[r2SCAN] La4Pt6O19 (I23): E_above_hull = 0.0 meV/atom, cohesive energy (E_coh) = 5.36 eV per atom, density of states at the Fermi level = 0.33 per eV per atom, Sommerfeld constant without mass enhancement = 22.3 mJ/(mol K²), ρ_calc = 9.05 g/cm3, formation energy per atom including spin-orbit coupling = -1.798 eV per atom
[r2SCAN] V4Cr3Fe2 (No. 164): E_above_hull = 46 meV/atom, cohesive energy (E_coh) = 4.29 eV per atom, density of states at the Fermi level = 0.71 per eV per atom, Sommerfeld constant without mass enhancement = 15.12 mJ/(mol K²), ρ_calc = 6.83 g/cm3
[r2SCAN] perovskite LaErO3: molar heat capacity at constant volume at 50 K = 24.5 J/(mol K), molar heat capacity at constant volume at 100 K = 54.5 J/(mol K), molar heat capacity at constant volume at 200 K = 89.5 J/(mol K), molar heat capacity at constant volume at 298 K = 105.0 J/(mol K), molar heat capacity at constant volume at 600 K = 119.0 J/(mol K), molar heat capacity at constant volume at 1000 K = 122.5 J/(mol K)
[r2SCAN] Ca4Cu3In (No. 25): E_above_hull = 77 meV/atom, cohesive energy (E_coh) = 2.98 eV per atom, density of states at the Fermi level = 0.61 per eV per atom, Sommerfeld constant without mass enhancement = 11.52 mJ/(mol K²), ρ_calc = 3.79 g/cm3
[PBEsol+DMFT] CrPd2O6 (No. 12), ultrathin sheet, 1-layer: Sommerfeld coefficient γ = 80.010 mJ/(mol K²)
[r2SCAN] TiVMoCo (No. 99): E_above_hull = 115 meV/atom, cohesive energy (E_coh) = 5.08 eV per atom, density of states at the Fermi level = 0.72 per eV per atom, Sommerfeld constant without mass enhancement = 6.76 mJ/(mol K²), ρ_calc = 7.58 g/cm3
[r2SCAN] RhIrO4 (I41md): E_above_hull = 6 meV/atom, cohesive energy (E_coh) = 4.96 eV per atom, density of states at the Fermi level = 0.54 per eV per atom, Sommerfeld constant without mass enhancement = 7.62 mJ/(mol K²), ρ_calc = 9.47 g/cm3, formation energy per atom including spin-orbit coupling = -0.995 eV per atom
[a learned potential, harmonic, at constant volume, on a structure that the potential relaxed and DFT didn't] Y6BeI12 (R-3): lattice specific heat Cv at 298 K (harmonic phonons, ML potential) = 456 J/(mol K)
[PBEsol+DMFT] Co2Ir2Ni (No. 8): Sommerfeld coefficient γ = 32.350 mJ/(mol K²)
[r2SCAN] La2Pd2Si (C2/c): E_above_hull = 66 meV/atom, cohesive energy (E_coh) = 5.01 eV per atom, density of states at the Fermi level = 0.31 per eV per atom, Sommerfeld constant without mass enhancement = 3.65 mJ/(mol K²), ρ_calc = 7.76 g/cm3
[r2SCAN] ScZr3Ni8 (R3m): E_above_hull = 33 meV/atom, cohesive energy (E_coh) = 5.28 eV per atom, density of states at the Fermi level = 0.73 per eV per atom, Sommerfeld constant without mass enhancement = 20.8 mJ/(mol K²), ρ_calc = 7.98 g/cm3
[r2SCAN] SrPt2As2 (No. 14): E_above_hull = 65 meV/atom, cohesive energy (E_coh) = 4.63 eV per atom, density of states at the Fermi level = 0.56 per eV per atom, Sommerfeld constant without mass enhancement = 6.55 mJ/(mol K²), ρ_calc = 10.41 g/cm3, formation energy per atom including spin-orbit coupling = -0.833 eV per atom
[r2SCAN] InGa2N3 (No. 9): lattice vibrational entropy at 50 K = 6.0 J/(mol K), lattice vibrational entropy at 100 K = 26.4 J/(mol K), lattice vibrational entropy at 200 K = 70.2 J/(mol K), lattice vibrational entropy at 298 K = 109.2 J/(mol K), lattice vibrational entropy at 600 K = 196.2 J/(mol K), lattice vibrational entropy at 1000 K = 268.8 J/(mol K)
[r2SCAN] Ni15Al4Ge (No. 123): E_above_hull = 1 meV/atom, cohesive energy (E_coh) = 4.79 eV per atom, density of states at the Fermi level = 0.57 per eV per atom, Sommerfeld constant without mass enhancement = 27.0 mJ/(mol K²), ρ_calc = 8.03 g/cm3
[r2SCAN] Ca2Pd2Al (No. 71): E_above_hull = 12 meV/atom, cohesive energy (E_coh) = 3.97 eV per atom, density of states at the Fermi level = 0.41 per eV per atom, Sommerfeld constant without mass enhancement = 4.85 mJ/(mol K²), ρ_calc = 4.89 g/cm3
[r2SCAN+rVV10] Cs2KAg2Br7 (I4/mmm): E_above_hull = 31 meV/atom, cohesive energy (E_coh) = 2.82 eV per atom, density of states at the Fermi level = 0.18 per eV per atom, Sommerfeld constant without mass enhancement = 5.0 mJ/(mol K²), ρ_calc = 4.51 g/cm3
[r2SCAN] MoFeNi (C2/m): E_above_hull = 188 meV/atom, cohesive energy (E_coh) = 4.86 eV per atom, density of states at the Fermi level = 0.71 per eV per atom, Sommerfeld constant without mass enhancement = 5.04 mJ/(mol K²), ρ_calc = 9.32 g/cm3
[r2SCAN] BaHfGe2O7 (No. 5): molar heat capacity at constant volume at 50 K = 38 J/(mol K), molar heat capacity at constant volume at 100 K = 96 J/(mol K), molar heat capacity at constant volume at 200 K = 168 J/(mol K), molar heat capacity at constant volume at 298 K = 207 J/(mol K), molar heat capacity at constant volume at 600 K = 252 J/(mol K), molar heat capacity at constant volume at 1000 K = 265 J/(mol K)
[r2SCAN] PdSnTe (No. 29): E_above_hull = 20 meV/atom, cohesive energy (E_coh) = 3.64 eV per atom, density of states at the Fermi level = 0.17 per eV per atom, Sommerfeld constant without mass enhancement = 1.23 mJ/(mol K²), ρ_calc = 8.26 g/cm3, formation energy per atom including spin-orbit coupling = -0.423 eV per atom
[r2SCAN] rock-salt strontium monoselenide (SrSe) (No. 225): orientation-averaged linear thermal expansion coefficient αL(300 K) = 13.94 ppm/K, average Grüneisen parameter at 300 K = 1.444, isobaric heat capacity Cp at T = 300 K = 49.36 J/(mol K), S(298.15 K) = 80.92 J/(mol K)
[r2SCAN] WCr2 (No. 227): E_above_hull = 268 meV/atom, cohesive energy (E_coh) = 4.71 eV per atom, density of states at the Fermi level = 1.34 per eV per atom, Sommerfeld constant without mass enhancement = 9.48 mJ/(mol K²), ρ_calc = 12.35 g/cm3, formation energy per atom including spin-orbit coupling = 0.265 eV per atom
[PBEsol+DMFT] TaVSi6C8 (No. 6), uniaxial strain ∥ [100]: +3%, transverse dimensions constant: Sommerfeld coefficient γ = 25.12 mJ/(mol K²)
[r2SCAN] YScPt2Ga2 (No. 164): E_above_hull = 13 meV/atom, cohesive energy (E_coh) = 5.36 eV per atom, density of states at the Fermi level = 0.45 per eV per atom, Sommerfeld constant without mass enhancement = 6.42 mJ/(mol K²), ρ_calc = 9.92 g/cm3, formation energy per atom including spin-orbit coupling = -1.157 eV per atom
[r2SCAN] tricopper silicide (Cu3Si) (No. 63): E_above_hull = 15 meV/atom, cohesive energy (E_coh) = 4.15 eV per atom, density of states at the Fermi level = 0.25 per eV per atom, Sommerfeld constant without mass enhancement = 2.36 mJ/(mol K²), ρ_calc = 7.80 g/cm3